DFT results

r2SCAN run on SrCa11 (P6/mmm, No. 191) finished: ΔE_hull = 31 meV/atom, cohesive energy per atom = 2.03 eV per atom, total DOS at the Fermi energy = 0.92 per eV per atom, band value of the electronic specific heat coefficient = 25.9 mJ/(mol K²), volumetric mass density = 1.64 g/cm³